r2SCAN+rVV10 predicts that AuSn4Te2Se in P2/m has a DOS(EF) (with SOC) of 0.30 per eV per atom. r2SCAN predicts that tetragonal TaPd₂Zn in P4/mmm has a DOS(EF) (with SOC) of 0.46 per eV per atom. r2SCAN gives orthorhombic W₂MoB in Cmcm a DOS(EF) (with SOC) of 0.51 per eV per atom. r2SCAN gives tetragonal YbNi₂Ge₂ in I4/mmm a DOS(EF) (with SOC) of 1.34 per eV per atom. r2SCAN predicts that monoclinic RbAm(NH₂)₃ in C2/c has a DOS(EF) (with SOC) of 0.23 per eV per atom. r2SCAN predicts that orthorhombic La₄Ni₃Sn in Pmm2 has a DOS(EF) (with SOC) of 0.82 per eV per atom. r2SCAN predicts that tetragonal Cr₂Pt₉Zn in P4/mmm has a DOS(EF) (with SOC) of 0.98 per eV per atom and a spin-orbit-corrected cohesive energy E_coh of 4.90 eV/atom. r2SCAN+rVV10 gives CsHgBr3 in Pm-3m a DOS(EF) (with SOC) of 0.14 per eV per atom. r2SCAN predicts that tetragonal Ta₃Mo₂Rh in P4/mmm has a DOS(EF) (with SOC) of 0.61 per eV per atom. r2SCAN gives hexagonal EuCuSb in P6₃/mmc a DOS(EF) (with SOC) of 0.55 per eV per atom. r2SCAN gives orthorhombic Ba₂RhIrN₂ in Pmmm a DOS(EF) (with SOC) of 0.37 per eV per atom. r2SCAN gives orthorhombic La₃Au₂Ga₉ in Immm a DOS(EF) (with SOC) of 0.36 per eV per atom. r2SCAN+rVV10 gives hexagonal SrIr in P6₃/mmc a DOS(EF) (with SOC) of 0.76 per eV per atom. r2SCAN predicts that orthorhombic ZrPt₂Al₄ in Pnma has a DOS(EF) (with SOC) of 0.38 per eV per atom and a spin-orbit-corrected cohesive energy E_coh of 5.30 eV/atom. r2SCAN gives cubic HfTiCoIr in F-43m a DOS(EF) (with SOC) of 0.57 per eV per atom and a spin-orbit-corrected cohesive energy E_coh of 6.14 eV/atom. r2SCAN+rVV10 predicts that Sn6P2TeSe3 in C2/m has a DOS(EF) (with SOC) of 0.38 per eV per atom.